Calculated properties

YCr2SiC [Cmcm], (001) surface, ending in YSi over Cr; DFT (r2SCAN); electron work function: 3.57 eV
Cu3Ge [I4/mmm, #139], (100) slab, 3.7 Å thick film; hybrid DFT (HSE06); electron work function: 4.29 eV; vs lab value: Cu3Ge (ε1, orthorhombic, Pmmn): work function 4.47 eV (film, epitaxial on c-plane sapphire, average, calibrated against HOPG, KPFM)
Y5PTe5 [C2/m], (001) surface, ending in Te over Y and Te; r2SCAN+rVV10; electron work function: 3.00 eV
Pd10Mn [C2/m, #12], (001) slab, 11.8 Å thick film; r2SCAN+rVV10; electron work function: 4.77 eV
Ir2La6Te3Se [C2/m, #12], (001) slab, half a layer of Se termination above La; r2SCAN+rVV10; electron work function: 3.58 eV
Zn3Co [I4/mmm, #139], (112) slab; DFT (r2SCAN); electron work function: 4.59 eV
Zr3NiRhPdAl3 [P-6], (10-10) surface, ending in Pd over Zr; DFT (r2SCAN); electron work function: 4.20 eV
SnAg2Sr2 [C2/c, #15], (31-1) slab, Ag termination above Ag and Sr; DFT (r2SCAN); electron work function: 3.11 eV
B6C [R-3m, #166], (10-11) slab, 4 B termination above 2 B; DFT (r2SCAN); electron work function: 5.93 eV
BiHgSb [C2/m, #12], (010) slab; r2SCAN+rVV10; electron work function: 4.15 eV
In2Bi2Te5 [P-3m1, #164], (0001) slab, Te termination above In; r2SCAN+rVV10; electron work function: 5.02 eV
Sn2Cu2Y [P4/nmm, #129], (102) slab, Cu termination above Y; DFT (r2SCAN); electron work function: 4.20 eV
MgCu4Sn-type Ni4MgY, (311) slab, half a layer of Ni termination above Mg; DFT (r2SCAN); electron work function: 4.01 eV
Ga3Sc9O2 [P-3m1, #164], (10-11) slab, Sc6O2 termination above Sc3Ga3; DFT (r2SCAN); electron work function: 3.40 eV